Calculated properties

Crystal, Symmetry, System, Method, Theoretical band gap [eV]
monoclinic C2H5N4O3PZn, "P21/c, no. 14", -, r2SCAN+rVV10, 5.12
tetragonal Al2SnTe, "I-42d, no. 122", in the Al2SnSe lattice, WC, 0.91
orthorhombic FeRh4Zn3, "Pmmm, no. 47", -, DFT-HSE06, 0.00
tetragonal BaBiCaH, "P4/nmm, no. 129", -, DFT-HSE06, 1.51
CsSbO2, C2/c, -, DFT-r2SCAN, 2.76